First-principles data

Calculations on TiCu3 [P63/mmc] with DFT (r2SCAN) yield a length of lattice vector a of 5.314 Å, a c of 4.183 Å, a calculated density of 7.743 g/cm^3, an average nearest-neighbor distance ⟨d_NN⟩ of 2.581 Å and a shortest interatomic contact of 2.567 Å. Calculations on Ba7Cd2Zn4Hf4O21 [C2/m] with DFT (r2SCAN) yield a calculated density of 7.32 g/cm^3, an energy above the lowest-energy combination of other phases of 58 meV atom⁻¹ and a cohesive energy of 5.62 eV per atom. With DFT (r2SCAN), we obtain for Ba2NiRuO6 [Fm-3m] a G-modulus of 69 GPa and a modulus of elasticity in tension of 179 GPa. With M08-SO, we obtain for CSe2 [P42/mnm] a computed band-gap energy of 5.16 eV. With r²SCAN+rVV10, we obtain for Tl2SnTe3 [Pnma] a n(Te 5s) per atom summed over filled states of 1.8, a mean energy of the filled tellurium 5s states measured from the valence band edge of -10.77 eV, a n(Te 5p) per atom summed over filled states of 4.3 and a mean energy of the filled tellurium 5p states measured from the valence band edge of -2.17 eV. With r²SCAN with HSE06 band edges, we obtain for WSi2 on Si(001), with segregated Hf (remark: this method failed its lab check) a φ_Bn of 0.44 eV and a φ_Bp of 0.68 eV. Calculations on La3Pt4As4 [Immm] with DFT (r2SCAN) yield a minimum Pt–As interatomic distance of 2.44 Å and a minimum La–Pt interatomic distance of 3.20 Å. With DFT (r2SCAN), we obtain for PrNdPm2N4 [P2/m] (remark: 4f levels left out) an energy above the convex hull of 3 meV atom⁻¹ and a calculated density of 7.70 g/cm^3.